Calculated properties

LiCaPaF8 (I-4) was studied in DFT (r2SCAN), where its unit-cell volume (22 atoms) equals 301.2 Å³.

Within DFT (r2SCAN), Rh3B (Imm2) is found to have a volume of the conventional unit cell (Z = 2) of 97.36 Å³.

Tl2InGaBr4 (P2/m, no. 10) was studied in r2SCAN+rVV10, where its unit-cell volume equals 273.8 Å³, its number of formula units Z equals 1 and its volume per atom equals 34.23 Å³.

Within DFT-PBEsol, Ga3AlN2As2 (P1, no. 1) (remark: doubtful: it relaxed to a cell whose proportions differ from the given one's by over 8%) is found to have a unit cell volume of 130.7 Å³ and a number of formula units Z of 1.

Within PET-OMAD-S (machine-learned potential), Y3Ru2Au (P4/mmm, no. 123) is found to have a conventional cell volume of 120.3 Å³, a number of atoms in the cell of 6 and a volume per atom of 20.05 Å³.

Within DFT-PBE, Ga5AlAs6 (R3, no. 146) is found to have a volume of the unit cell (hexagonal axes, Z = 3) of 860.8 Å³.

Within DFT (r2SCAN), SrPdAg4 (Cmmm, no. 65) is found to have a volume of the unit cell (12 atoms) of 250.9 Å³.

Within DFT-PBEsol, RuFe8 (I4/mmm, no. 139) (remark: doubtful) is found to have a volume of the unit cell (Z = 2) of 190.3 Å³.

Zn3P2 (Pn-3m) was studied in DFT-PBEsol, where its unit cell volume equals 177.2 Å³ and its number of formula units Z equals 2.

Within MACE-MPA-0 (machine-learned potential), Rb5AgO2S (P4/mmm) is found to have a volume of the conventional unit cell of 294.0 Å³ and a number of formula units Z of 1.

Within hybrid DFT (HSE06), Cu3Mo13 (Amm2, no. 38) is found to have a conventional cell volume of 476.5 Å³ and a number of atoms in the cell of 32.

Within DFT (r2SCAN), Zr4As3N (Pm-3m, no. 221) is found to have a cell volume of 148.1 Å³ and a number of formula units Z of 1.

Within r2SCAN+rVV10, CsIr2As2 (I4/mmm, no. 139) is found to have a cell volume V of 235.4 Å³ and a number of atoms in the cell of 10.

YbMn2Sn2 (I4/mmm, no. 139) was studied in MS-B86bl (remark: not the ground state; doubtful), where its volume of the unit cell (Z = 2) equals 232.8 Å³.

YZnAsO (P4/nmm, no. 129) was studied in hybrid DFT (HSE06), where its unit cell volume equals 138.3 Å³ and its number of atoms in the cell equals 8.

Within GFN1-xTB (tight binding), GeSi5 (C2/m, no. 12) is found to have a unit cell volume (24 atoms) of 536.4 Å³ and a volume per atom of 22.35 Å³.